K4LiSn2N3 (I4/mmm)
functional: r2SCAN meta-GGA
conventional cell volume (20 atoms): 548.2 Å³

Sr2AgAl (C2)
functional: HSE06 hybrid DFT
conventional cell volume: 268.7 Å³
number of atoms in the cell: 8

LaAuSe2 (Pnnm)
functional: r2SCAN meta-GGA
unit cell volume: 229.6 Å³
number of formula units Z: 2
volume per atom: 28.70 Å³

Ir3NiGe4 (Pm)
functional: MACE-MPA-0 (machine-learned potential)
unit cell volume: 123.4 Å³
number of formula units Z: 1
volume per atom: 15.43 Å³

AgCuNiSn (F-43m)
functional: DFT (PBE)
volume of the conventional unit cell (Z = 4): 247.1 Å³
volume per atom: 15.44 Å³

MgAg2TiS4 (I-42m)
functional: DFT (PBEsol)
unit cell volume (16 atoms): 351.2 Å³
volume per atom: 21.95 Å³

Cd2MgSeTe2 (Imm2)
functional: r²SCAN+D4+SOC
unit-cell volume (12 atoms): 382.7 Å³

VMnAl2 (F-43m)
functional: SevenNet-0 (machine-learned potential)
volume of the conventional unit cell (16 atoms): 211.3 Å³
volume per atom: 13.20 Å³

SnGeO4 (I4_1/a)
functional: DFT-LDA
unit cell volume (24 atoms): 242.0 Å³

Au2HfS3 (P-3m1)
functional: r²SCAN+rVV10
cell volume V (72 atoms): 1664 Å³

Ba2RuAlO6 (Fm-3m)
functional: HSE12
remark: not the ground state
volume of the unit cell (Z = 4): 483.7 Å³
volume per atom: 12.09 Å³

NaCu2Te2 (P-3m1)
functional: DFT-LDA
cell volume (5 atoms): 109.5 Å³

Sr2NF (Fd-3m)
functional: r²SCAN+D4
unit cell volume (64 atoms): 1196 Å³
volume per atom: 18.69 Å³

CoAs2P (Immm)
functional: r²SCAN+rVV10
cell volume (32 atoms): 515.2 Å³

SrMg2Hg6 (Immm)
functional: DFT (PBEsol)
conventional cell volume (18 atoms): 428.9 Å³

ThZr2O6 (P-31m)
functional: r2SCAN meta-GGA
volume of the unit cell: 128.7 Å³
number of formula units Z: 1
volume per atom: 14.30 Å³

La7Pt3 (P6_3mc)
functional: r2SCAN meta-GGA
cell volume V: 613.6 Å³
number of atoms in the cell: 20
volume per atom: 30.68 Å³

Al8As3PSb4 (I-4m2)
functional: DFT (PBE)
cell volume: 847.3 Å³
number of formula units Z: 2
volume per atom: 26.48 Å³

ZnCdHgO3 (C2/m)
functional: MACE-MPA-0 (machine-learned potential)
cell volume V (24 atoms): 341.6 Å³

HgHBr (P1)
functional: DFT (PBEsol)
cell volume (Z = 2): 165.1 Å³

Y3Ge2Sb (Pmmn)
functional: r2SCAN meta-GGA
unit cell volume: 302.4 Å³
number of atoms in the cell: 12

Ag8Zn3Al2 (C2/m)
functional: r2SCAN meta-GGA
unit cell volume: 450.8 Å³
number of formula units Z: 2

Sr3CaS4 (Pm-3m)
functional: r2SCAN meta-GGA
unit-cell volume: 212.4 Å³
number of formula units Z: 1
volume per atom: 26.55 Å³

TaCuSi (P6_3/mmc)
functional: HSE12s
cell volume: 84.49 Å³
number of formula units Z: 2
volume per atom: 14.08 Å³